Calculated properties

| crystal | space group | theory | total spin moment per formula unit [μB] |
|---|---|---|---|
| rhombohedral HfSnS3 | No. 148 | HSE06+D3 | 0.00 |